ordered Ba0.5Ca0.5AuAl (P-3m1, No. 164) was studied in DFT (r2SCAN), where its average Bader volume per Ba atom equals 29.6 Å3, its average Bader volume per Ca atom equals 12.9 Å3, its average Bader volume per Au atom equals 37.7 Å3 and its average Bader volume per Al atom equals 16.9 Å3. La2YPt2 (P4/mbm, No. 127) was studied in DFT (r2SCAN), where its average Bader volume per La atom equals 22.9 Å3, its average Bader volume per Y atom equals 23.0 Å3 and its average Bader volume per Pt atom equals 31.0 Å3. Hg2PCl2 (C2/m, No. 12) was studied in r2SCAN+rVV10, where its average Bader volume per Hg atom equals 23.5 Å3, its average Bader volume per P atom equals 19.1 Å3 and its average Bader volume per Cl atom equals 25.9 Å3. Y2ZrTe4 (C2/m, No. 12) was studied in r2SCAN+rVV10, where its average Bader volume per Y atom equals 16.5 Å3, its average Bader volume per Zr atom equals 17.0 Å3 and its average Bader volume per Te atom equals 41.9 Å3. Within DFT (r2SCAN), Pd2SbTe3 (P-3m1, No. 164) is found to have an average Bader volume per Pd atom of 18.9 Å3, an average Bader volume per Sb atom of 25.8 Å3 and an average Bader volume per Te atom of 28.1 Å3. Within DFT (r2SCAN), Cs2S2O7 (C2/c, No. 15) is found to have an average Bader volume per Cs atom of 37.0 Å3, an average Bader volume per S atom of 4.0 Å3 and an average Bader volume per O atom of 18.4 Å3. Within r2SCAN+rVV10, As2Te2Se (R-3m) is found to have an average Bader volume per As atom of 19.3 Å3, an average Bader volume per Te atom of 35.1 Å3 and an average Bader volume per Se atom of 24.4 Å3. ZrPd12Bi3 (P4/mmm, No. 123) was studied in DFT (r2SCAN), where its average Bader volume per Zr atom equals 12.4 Å3, its average Bader volume per Pd atom equals 16.8 Å3 and its average Bader volume per Bi atom equals 19.0 Å3. Within DFT (r2SCAN), Sc3TiPt12 (P4/mmm, No. 123) is found to have an average Bader volume per Sc atom of 9.1 Å3, an average Bader volume per Ti atom of 8.8 Å3 and an average Bader volume per Pt atom of 17.7 Å3. Within DFT (r2SCAN), Mg7Ga5 (C2/m, No. 12) is found to have an average Bader volume per Mg atom of 10.2 Å3 and an average Bader volume per Ga atom of 32.8 Å3. Within r2SCAN+rVV10, TlCaAcCl6 (P-31c) is found to have an average Bader volume per Tl atom of 33.2 Å3, an average Bader volume per Ca atom of 13.1 Å3, an average Bader volume per Ac atom of 25.0 Å3 and an average Bader volume per Cl atom of 36.9 Å3. NbWMo2 (P4/mmm, No. 123) was studied in DFT (r2SCAN), where its average Bader volume per Nb atom equals 14.1 Å3, its average Bader volume per W atom equals 17.7 Å3 and its average Bader volume per Mo atom equals 16.5 Å3. Within DFT (r2SCAN), HfNiAuAl (P-3m1, No. 164) is found to have an average Bader volume per Hf atom of 13.9 Å3, an average Bader volume per Ni atom of 17.8 Å3, an average Bader volume per Au atom of 25.1 Å3 and an average Bader volume per Al atom of 8.2 Å3. YAg3Ga (Pmmn, No. 59) was studied in DFT (r2SCAN), where its average Bader volume per Y atom equals 16.1 Å3, its average Bader volume per Ag atom equals 21.3 Å3 and its average Bader volume per Ga atom equals 17.9 Å3. CaPt7Bi2P2 (I4/mmm, No. 139) was studied in DFT (r2SCAN), where its average Bader volume per Ca atom equals 10.6 Å3, its average Bader volume per Pt atom equals 20.8 Å3, its average Bader volume per Bi atom equals 24.2 Å3 and its average Bader volume per P atom equals 14.4 Å3. Within DFT (r2SCAN), Mg6RuZn12 (R-3, No. 148) is found to have an average Bader volume per Mg atom of 6.3 Å3, an average Bader volume per Ru atom of 26.7 Å3 and an average Bader volume per Zn atom of 20.7 Å3. Within DFT (r2SCAN), LaZn3As3 (Pnma, No. 62) is found to have an average Bader volume per La atom of 22.3 Å3, an average Bader volume per Zn atom of 14.9 Å3 and an average Bader volume per As atom of 27.5 Å3. VFe2Pd9 (P4/mmm) was studied in DFT (r2SCAN), where its average Bader volume per V atom equals 10.0 Å3, its average Bader volume per Fe atom equals 10.9 Å3 and its average Bader volume per Pd atom equals 15.7 Å3. Within DFT (r2SCAN), BaGa3 (P63/mmc) is found to have an average Bader volume per Ba atom of 29.3 Å3 and an average Bader volume per Ga atom of 25.0 Å3. Rb3Cl2F (Immm, No. 71) was studied in r2SCAN+rVV10, where its average Bader volume per Rb atom equals 28.1 Å3, its average Bader volume per Cl atom equals 37.5 Å3 and its average Bader volume per F atom equals 21.5 Å3. ScZr3Nb (P-1, No. 2) was studied in DFT (r2SCAN), where its average Bader volume per Sc atom equals 14.5 Å3, its average Bader volume per Zr atom equals 23.9 Å3 and its average Bader volume per Nb atom equals 25.7 Å3. ScNiGa2 (Cmcm) was studied in DFT (r2SCAN), where its average Bader volume per Sc atom equals 11.2 Å3, its average Bader volume per Ni atom equals 15.8 Å3 and its average Bader volume per Ga atom equals 17.1 Å3. Within DFT (r2SCAN), La3YCu4 (P4/mmm) is found to have an average Bader volume per La atom of 24.0 Å3, an average Bader volume per Y atom of 16.8 Å3 and an average Bader volume per Cu atom of 24.4 Å3. Within DFT (r2SCAN), Ag7Ga3 (C2/m, No. 12) is found to have an average Bader volume per Ag atom of 17.5 Å3 and an average Bader volume per Ga atom of 15.6 Å3. Within r2SCAN+rVV10, TlCdBr2Cl (P4/mmm, No. 123) is found to have an average Bader volume per Tl atom of 35.1 Å3, an average Bader volume per Cd atom of 15.6 Å3, an average Bader volume per Br atom of 35.1 Å3 and an average Bader volume per Cl atom of 30.1 Å3. GdNpRu2 (P4/mmm, No. 123) was studied in DFT (r2SCAN), where its average Bader volume per Gd atom equals 17.2 Å3, its average Bader volume per Np atom equals 18.5 Å3 and its average Bader volume per Ru atom equals 21.6 Å3. Within DFT (r2SCAN), Mg8RuGa2 (C2/m, No. 12) is found to have an average Bader volume per Mg atom of 7.8 Å3, an average Bader volume per Ru atom of 60.9 Å3 and an average Bader volume per Ga atom of 45.2 Å3. Within r2SCAN+rVV10, C5H5O3N (P-1, No. 2) is found to have an average Bader volume per C atom of 8.6 Å3, an average Bader volume per H atom of 4.8 Å3, an average Bader volume per O atom of 15.1 Å3 and an average Bader volume per N atom of 13.9 Å3. Within DFT (r2SCAN), YC2 (C2/m, No. 12) is found to have an average Bader volume per Y atom of 14.1 Å3 and an average Bader volume per C atom of 12.7 Å3. corundum-type Rh2O3 was studied in DFT (r2SCAN), where its average Bader volume per Rh atom equals 11.8 Å3 and its average Bader volume per O atom equals 9.7 Å3. MgCo4B4 (Cmme, No. 67) was studied in DFT (r2SCAN), where its average Bader volume per Mg atom equals 5.8 Å3, its average Bader volume per Co atom equals 10.9 Å3 and its average Bader volume per B atom equals 9.1 Å3. Within DFT (r2SCAN), Ca2Pd6As (R-3m, No. 166) is found to have an average Bader volume per Ca atom of 12.9 Å3, an average Bader volume per Pd atom of 20.0 Å3 and an average Bader volume per As atom of 16.2 Å3.